## rhombohedral Mo₂O₃ in No. 167
Boltzmann equation in the hybrid HSE06 results
remark: without scattering by electrons
ratio of κ_L along the most conductive direction to that along the least conductive at 300 K (Boltzmann transport, HSE06): 1.39
smallest eigenvalue of the HSE06 κ_l tensor at 300 K: 42.75 W/m·K
direction-averaged lattice thermal conductivity κ_lat at 300 K from the HSE06 phonon BTE: 48.27 W/m·K